intermetallic LaAg3 (space group Pmmn, No. 59) by DFT (r2SCAN) -> 5d-projected local density of states at the Fermi level per eV per lanthanum atom 0.97, 4f-projected local density of states at the Fermi level per eV per lanthanum atom 0.097, 4d-projected local density of states at the Fermi level per eV per silver atom 0.036
Mo5Al (space group C2/m) by DFT (r2SCAN) -> 4d-projected local density of states at the Fermi level per eV per molybdenum atom 0.52, 3p-projected local density of states at the Fermi level per eV per aluminum atom 0.20
Sr3LaMn4O10 (strontium lanthanum manganese oxide) (space group Pm, No. 6) by r2SCAN+U -> 4d-projected local density of states at the Fermi level per eV per strontium atom 0.005, 5d-projected local density of states at the Fermi level per eV per lanthanum atom 0.006, 4f-projected local density of states at the Fermi level per eV per lanthanum atom 0.004, 3d-projected local density of states at the Fermi level per eV per manganese atom 0.17, 2p-projected local density of states at the Fermi level per eV per oxygen atom 0.051
Ba2Au2SnAs (barium gold tin arsenide) (space group P-6m2, No. 187) by DFT (r2SCAN) -> 5d-projected local density of states at the Fermi level per eV per barium atom 0.27, 5d-projected local density of states at the Fermi level per eV per gold atom 0.10, 5s-projected local density of states at the Fermi level per eV per tin atom 0.023, 5p-projected local density of states at the Fermi level per eV per tin atom 1.20, 4s-projected local density of states at the Fermi level per eV per arsenic atom 0.006, 4p-projected local density of states at the Fermi level per eV per arsenic atom 0.16
MgTi3N (magnesium titanium nitride) (space group Cmcm, No. 63) by DFT (r2SCAN) -> 3d-projected local density of states at the Fermi level per eV per titanium atom 0.84, 2p-projected local density of states at the Fermi level per eV per nitrogen atom 0.035
Co5SiB2 (space group I4/mcm, No. 140) by DFT (r2SCAN) -> 3d-projected local density of states at the Fermi level per eV per cobalt atom 0.44, 3p-projected local density of states at the Fermi level per eV per silicon atom 0.14, 2p-projected local density of states at the Fermi level per eV per boron atom 0.16
intermetallic Hf5NbZn4 (space group P4/mmm, No. 123) by DFT (r2SCAN) -> 5d-projected local density of states at the Fermi level per eV per hafnium atom 0.79, 4d-projected local density of states at the Fermi level per eV per niobium atom 1.67, 3d-projected local density of states at the Fermi level per eV per zinc atom 0.013
intermetallic Mg5Ni4Ag (space group P4/mmm, No. 123) by DFT (r2SCAN) -> 3d-projected local density of states at the Fermi level per eV per nickel atom 0.35, 4d-projected local density of states at the Fermi level per eV per silver atom 0.027
Pd7AuTe2 (palladium gold telluride) (space group I4/mmm, No. 139) by DFT (r2SCAN) -> 4d-projected local density of states at the Fermi level per eV per palladium atom 0.51, 5d-projected local density of states at the Fermi level per eV per gold atom 0.25, 5s-projected local density of states at the Fermi level per eV per tellurium atom 0.041, 5p-projected local density of states at the Fermi level per eV per tellurium atom 0.76
HfTa3B4 (hafnium tantalum boride) (space group Pmm2, No. 25) by DFT (r2SCAN) -> 5d-projected local density of states at the Fermi level per eV per hafnium atom 0.28, 5d-projected local density of states at the Fermi level per eV per tantalum atom 0.37, 2p-projected local density of states at the Fermi level per eV per boron atom 0.045
intermetallic SrCa2Pt2 (space group P4/mbm, No. 127) by DFT (r2SCAN) -> 4d-projected local density of states at the Fermi level per eV per strontium atom 0.24, 3d-projected local density of states at the Fermi level per eV per calcium atom 0.11, 5d-projected local density of states at the Fermi level per eV per platinum atom 0.056
Sr2Cu4ZnSi3 (strontium copper zinc silicide) (space group P-4m2, No. 115) by DFT (r2SCAN) -> 4d-projected local density of states at the Fermi level per eV per strontium atom 0.62, 3d-projected local density of states at the Fermi level per eV per copper atom 0.12, 3d-projected local density of states at the Fermi level per eV per zinc atom 0.008, 3p-projected local density of states at the Fermi level per eV per silicon atom 0.50